Computed values

Crystal; Space group; Functional; Result
MnNiAs4; P2/m; r2SCAN + SOC; "magneto-crystalline anisotropy energy density K_MCA 0.12 MJ/m³; magnetocrystalline energy 0.076 meV per magnetic atom"
TiCoPdSn; F-43m; r2SCAN + SOC; "magneto-crystalline anisotropy energy density K_MCA -0.19 MJ/m³; magnetocrystalline energy -0.075 meV per magnetic atom"
C10H10Br4MnN2; C2/c; r2SCAN + SOC; "magneto-crystalline anisotropy energy density K_MCA 0.030 MJ/m³; magnetocrystalline energy 0.063 meV per magnetic atom"
CrRu2; C2/m; r2SCAN + SOC; "magneto-crystalline anisotropy energy density K_MCA 1.34 MJ/m³; magnetocrystalline energy 0.33 meV per magnetic atom"
Ti3TaMn2; P4/mmm; r2SCAN + SOC; "magneto-crystalline anisotropy energy density K_MCA -0.64 MJ/m³; magnetocrystalline energy -0.18 meV per magnetic atom; spin magnetization 0.11 T"
La3MnAl3Sn2; P-62m; r2SCAN + SOC; magneto-crystalline anisotropy energy density K_MCA 0.14 MJ/m³
Na2ZnMn2O6; C2/m; r2SCAN + SOC; "magneto-crystalline anisotropy energy density K_MCA 0.023 MJ/m³; magnetocrystalline energy 0.0087 meV per magnetic atom; spin magnetization 0.58 T"
Sc3TaFe8; R3m; r2SCAN + SOC; "magneto-crystalline anisotropy energy density K_MCA 1.29 MJ/m³; magnetocrystalline energy 0.17 meV per magnetic atom; magnetic anisotropy field H_K 3.4 T; hardness parameter κ 1.33; theoretical (BH)_max 184 kJ/m³; spin magnetization 0.96 T"
MnAlO3; P-1; r2SCAN + SOC; "magneto-crystalline anisotropy energy density K_MCA 2.07 MJ/m³; magnetocrystalline energy 0.61 meV per magnetic atom"
V3Pd2; I4/mmm; r2SCAN + SOC; "magneto-crystalline anisotropy energy density K_MCA 0.19 MJ/m³; magnetocrystalline energy 0.041 meV per magnetic atom"
ScFeNiSi2; I-4m2; r2SCAN + SOC; "magneto-crystalline anisotropy energy density K_MCA -0.25 MJ/m³; magnetocrystalline energy -0.11 meV per magnetic atom"
Y2TaMnSi2; P-4m2; r2SCAN + SOC; "magneto-crystalline anisotropy energy density K_MCA 1.03 MJ/m³; magnetocrystalline energy 0.77 meV per magnetic atom; magnetic anisotropy field H_K 8.1 T; hardness parameter κ 3.57; theoretical (BH)_max 20 kJ/m³; spin magnetization 0.32 T"
V6GaAl5; Immm; r2SCAN + SOC; "magneto-crystalline anisotropy energy density K_MCA 0.25 MJ/m³; magnetocrystalline energy 0.045 meV per magnetic atom"
Ba2MnTaO6; I4/mmm; r2SCAN + SOC; "magneto-crystalline anisotropy energy density K_MCA 0.95 MJ/m³; magnetocrystalline energy 0.80 meV per magnetic atom"
ZrW2Fe9; R-3m; r2SCAN + SOC; "magneto-crystalline anisotropy energy density K_MCA -4.84 MJ/m³; magnetocrystalline energy -0.53 meV per magnetic atom; spin magnetization 1.52 T"
W3MnB4; Pmm2; r2SCAN + SOC; "magneto-crystalline anisotropy energy density K_MCA 1.17 MJ/m³; magnetocrystalline energy 0.58 meV per magnetic atom; magnetic anisotropy field H_K 7.5 T; hardness parameter κ 3.10; theoretical (BH)_max 30 kJ/m³; spin magnetization 0.39 T"
Mn2ScTaO6; P21/c; r2SCAN + SOC; "magneto-crystalline anisotropy energy density K_MCA 0.18 MJ/m³; magnetocrystalline energy 0.064 meV per magnetic atom"
Fe6CoPt; R-3m; r2SCAN + SOC; "magneto-crystalline anisotropy energy density K_MCA -1.58 MJ/m³; magnetocrystalline energy -0.14 meV per magnetic atom; spin magnetization 2.29 T"
FeRhI6; P-31m; r2SCAN + SOC; "magneto-crystalline anisotropy energy density K_MCA -2.92 MJ/m³; magnetocrystalline energy -5.1 meV per magnetic atom"
delafossite silver ferrite; R-3m; r2SCAN + SOC; "magneto-crystalline anisotropy energy density K_MCA 0.40 MJ/m³; magnetocrystalline energy 0.12 meV per magnetic atom"
Ni4Ir2GaSi; P-4m2; r2SCAN + SOC; "magneto-crystalline anisotropy energy density K_MCA 2.63 MJ/m³; magnetocrystalline energy 0.79 meV per magnetic atom; magnetic anisotropy field H_K 20 T; hardness parameter κ 5.53; theoretical (BH)_max 21 kJ/m³; spin magnetization 0.33 T"
VCrRh6; P-6m2; r2SCAN + SOC; "magneto-crystalline anisotropy energy density K_MCA 0.24 MJ/m³; magnetocrystalline energy 0.16 meV per magnetic atom"
Y2CoRh; P4/mmm; r2SCAN + SOC; "magneto-crystalline anisotropy energy density K_MCA 0.38 MJ/m³; magnetocrystalline energy 0.19 meV per magnetic atom"
Cs3Mn3V4O16; P-1; r2SCAN + SOC; "magneto-crystalline anisotropy energy density K_MCA 0.30 MJ/m³; magnetocrystalline energy 0.27 meV per magnetic atom; magnetic anisotropy field H_K 2.4 T; hardness parameter κ 1.92; theoretical (BH)_max 20 kJ/m³; spin magnetization 0.32 T"